Calculated properties

crystal  space group  system  theory  remark  result
Y3Au2Al3  P-62m  Au-site Pt (PtAu), dopant: Pt, 16.7%  r2SCAN-L  -  DOS within ~0.4 eV of EF 0.611 states/eV per atom
SrRuO3  I4/mcm  Sc substituting for Ru, 1 in 8  PBEsol  -  DOS within ~0.4 eV of EF 0.507 states/eV per atom; spin polarization P close to the Fermi level -5.28 %; net spin magnetisation per cell 11.53 Bohr magnetons; largest local spin magnetic moment μ_spin 1.173 Bohr magnetons
CuGa4MnSe8  R3m  +1.5% isotropic strain within the (0001) plane  PBEsol  -  DOS within ~0.4 eV of EF 0.290 states/eV per atom; spin polarization P close to the Fermi level -5.96 %; largest local spin magnetic moment μ_spin 3.427 Bohr magnetons; energy relative to the unstrained structure 3.741 meV atom⁻¹; mean in-plane stress σ∥ (positive = tensile) 1.964 GPa
BaMn3O6  C2/m  O-site C (CO) (site 6 of 7), 1 of 24 replaced  HSE06  not the ground state; doubtful: the cell isn't fully relaxed  DOS within ~0.4 eV of EF 0.003 states/eV per atom; net spin magnetisation per cell 42 Bohr magnetons; largest local spin magnetic moment μ_spin 3.461 Bohr magnetons